{"compound": "Na2UPuS4 (sodium uranium plutonium sulfide)", "space_group": "#10", "method": "DFT (r2SCAN)", "computed band gap E_g [eV]": 0.00}
{"compound": "tetragonal Cu2BaS2", "system": "hole transport", "method": "r²SCAN + spin-orbit coupling", "remark": "The undoped crystal's own electrons and holes change the coefficient by 10 μV/K or more up to 10¹⁸ per cm³ at 600 K and up to 10¹⁹ at 900 K, and the second set's often at heavier doping and lower temperature too. Those values, of which some even have their sign reversed, hang on the gap, and on giving electrons and holes the same relaxation time. r2SCAN usually makes a gap too narrow. HSE06 gives these bands a gap of 1.45 eV", "Seebeck coefficient S at T = 600 K and doping concentration 1e+18 cm⁻³ [μV K⁻¹]": 666, "Seebeck coefficient S at T = 600 K and doping concentration 1e+19 cm⁻³ [μV K⁻¹]": 583, "Seebeck coefficient S at T = 600 K and doping concentration 1e+20 cm⁻³ [μV K⁻¹]": 387, "Seebeck coefficient S at T = 600 K and doping concentration 1e+21 cm⁻³ [μV K⁻¹]": 198}
{"compound": "Ga2MgTeO6", "space_group": "#15", "system": "T = 300 K", "method": "DFT (r2SCAN)", "median mean free path of heat carriers [nm]": 50, "median v_g (heat carriers) [km s⁻¹]": 2.9, "median relaxation time τ of the heat carriers [ps]": 14}
{"compound": "ordered Mg0.2Cd0.8S", "space_group": "#160", "system": "S vacancy defect, on the 3a site, fractional coordinates 0, 0, 0.15", "method": "r²SCAN+rVV10 with HSE06 band edges", "ZPL energy for hole capture by the +1 charge state [eV]": 1.52, "mean phonon energy E_ph for capture of a hole by the +1 charge state [meV]": 13, "classical activation barrier to radiationless hole capture at a centre of charge +1 [eV]": 0.04}
{"compound": "W-Co compound WCo8", "space_group": "#139", "method": "DFT (r2SCAN)", "DOS at E_F with SOC [per eV per atom]": 1.00, "SOC-corrected cohesive energy [eV/atom]": 4.81}
{"compound": "RbCuF3", "space_group": "I4/mcm", "method": "DFT (r2SCAN)", "net magnetization [μ_B/atom]": 0.00}
{"compound": "PaK2Te3O12", "space_group": "#166", "method": "DFT (r2SCAN)", "computed band gap E_g [eV]": 0.00}
{"compound": "SrMg4Pt2", "space_group": "P42/mnm", "method": "DFT (r2SCAN)", "computed band gap E_g [eV]": 0.00}
{"compound": "Sr3GaRhO6", "space_group": "R-3c", "system": "at 300 K", "method": "DFT (r2SCAN)", "lattice thermal conductivity along the a axis within a single 100 nm grain [W/mK]": 2.2, "grain-interior phonon thermal conductivity parallel to b at 100 nm grain size [W/mK]": 2.2, "c-axis lattice thermal conductivity of a single 100 nm grain [W/mK]": 3.8}
{"compound": "C16H15CdClN2O2S", "space_group": "#2", "method": "r²SCAN+rVV10", "24 component of the elastic stiffness tensor in Voigt notation [GPa]": 0.0, "25 component of the elastic stiffness tensor in Voigt notation [GPa]": 1.6, "26 component of the elastic stiffness tensor in Voigt notation [GPa]": -5.9, "34 component of the elastic stiffness tensor in Voigt notation [GPa]": 3.4, "35 component of the elastic stiffness tensor in Voigt notation [GPa]": 3.4, "36 component of the elastic stiffness tensor in Voigt notation [GPa]": 1.7}
{"compound": "IrBrCl6", "space_group": "#15", "system": "Ir-193 Mossbauer data", "method": "r²SCAN+rVV10", "Ir isomer shift δ (vs. Ir metal) [mm/s]": -0.42}
{"compound": "Ga2SiS", "space_group": "#122", "system": "Ge-for-Ga substitution, 1-in-20 replacement", "method": "DFT (r2SCAN)", "a [Å]": 5.535, "cell length c [Å]": 11.28, "⟨d⟩ from the doped site to its 4 NNs [Å]": 2.490, "atomic volume change ΔΩ/Ω_0 [%]": 0.328}
{"compound": "CsNaMnCl4 (cesium sodium manganese chloride)", "space_group": "#11", "method": "r²SCAN+U+rVV10 shifted to the HSE06 gap", "static index of refraction (electronic only)": 1.64, "ion-clamped dielectric constant": 2.69, "refractive index at 589 nm": 1.66, "long-wavelength Δn": 0.022, "Δn at 589 nm": 0.024, "Abbe number V_d": 43}
{"compound": "Na2AgBr3 (sodium silver bromide)", "space_group": "#71", "method": "r²SCAN+rVV10", "Bader volume averaged over Na sites [Å³]": 9.3, "Bader volume averaged over Ag sites [Å³]": 20.4, "Bader volume averaged over Br sites [Å³]": 36.7}
{"compound": "MnTi4N5 (manganese titanium nitride)", "space_group": "#87", "method": "DFT (r2SCAN)", "DOS at the Fermi level [per eV per atom]": 0.37}
{"compound": "YNiSn3", "space_group": "Pbcm", "method": "r²SCAN+DMFT at 600 K with a fixed double counting, paramagnetic", "E_g (DMFT, paramagnetic) [eV]": 0.0, "correlation-induced mass enhancement calculated with DMFT": 1.10, "γ_DMFT per f.u. [mJ/(mol K²)]": 5.3, "largest unscreened (instantaneous) local moment along one axis within DMFT [Bohr magnetons]": 0.97, "max. long-lived local moment m_z (DMFT, PM phase) [Bohr magnetons]": 0.00}